compound & space group & method & Poisson ratio & density [g/cm³] & hydrostatic bulk modulus [GPa] \\
\hline
Ba2Au3Sn4Bi & P-4m2 & DFT (r2SCAN) & 0.37 & 9.14 & 59.1 \\
Mg7Rh2Sn2 & Immm & DFT (r2SCAN) & 0.32 & 4.74 & 62.9 \\